{"compound": "In2AsSb", "space_group": "Cm, monoclinic", "method": "DFT-PBEsol", "unit cell volume [Å³]": 500.6, "number of formula units Z": 4}
{"compound": "crednerite CuMnO2", "method": "DFT-PBE", "unit cell volume [Å³]": 94.72, "number of formula units Z": 2}
{"compound": "ordered YGa0.5Al0.5N2", "space_group": "P3m1, trigonal", "method": "DFT-r2SCAN", "unit-cell volume [Å³]": 115.6, "number of atoms in the cell": 8}
{"compound": "W2Ta2Ge3Si5", "space_group": "Pm, monoclinic", "method": "optB88-vdW", "unit-cell volume [Å³]": 181.9, "number of formula units Z": 1}
{"compound": "Ba6NiCu", "space_group": "P-31c", "method": "DFT-HSE06", "volume of the conventional unit cell [Å³]": 827.4, "number of formula units Z": 2, "volume per atom [Å³]": 51.72}
{"compound": "MgInAlO4", "space_group": "Imma, orthorhombic", "method": "r2SCAN+rVV10", "unit cell volume [Å³]": 309.4, "number of formula units Z": 4}
{"compound": "zinc-blende HgS", "method": "Stillinger-Weber (force field)", "unit cell volume (Z = 4) [Å³]": 201.0}
{"compound": "MoSnPb", "space_group": "Ima2, orthorhombic", "method": "mBEEF", "unit cell volume (12 atoms) [Å³]": 255.0, "volume per atom [Å³]": 21.25}
{"compound": "Ga2SbCl", "space_group": "P-6m2, hexagonal", "method": "rev-vdW-DF2", "cell volume V (8 atoms) [Å³]": 227.3}
{"compound": "Fe2Pt3Pd2", "space_group": "C2/m, monoclinic", "method": "EAM (force field)", "unit cell volume (Z = 2) [Å³]": 191.3, "volume per atom [Å³]": 13.66}
{"compound": "RbInSe", "space_group": "Cmcm, orthorhombic", "method": "PET-MAD-S 1.6 (machine-learned potential)", "cell volume V (12 atoms) [Å³]": 404.6, "volume per atom [Å³]": 33.71}
{"compound": "MgHg5Se6", "space_group": "R32, rhombohedral", "method": "DFT-PBEsol", "volume of the conventional unit cell (hexagonal axes) [Å³]": 1010, "number of formula units Z": 3}